DFT results

MACE-MPA-0 (machine-learned potential) predicts that BaLa2SnO6 (R-3) has a volume of the unit cell (hexagonal axes, 30 atoms) of 527.1 Å³.
PBEsol gives Y2Ag2Se3S (No. 8) a cell volume V of 384.6 Å³ and a number of formula units Z of 2.
PET-OMat-S (machine-learned potential) predicts that Ge2Si (No. 156) has a unit cell volume (Z = 2) of 135.3 Å³.
PBEsol gives ZrTa5N6 (No. 12) a cell volume V of 256.5 Å³, a number of atoms in the cell of 24 and a volume per atom of 10.69 Å³.